Computed values

When Sr2Ir3ZnSi4 (P-4m2) is calculated with r2SCAN meta-GGA, the volume is 17.9 Å³/atom.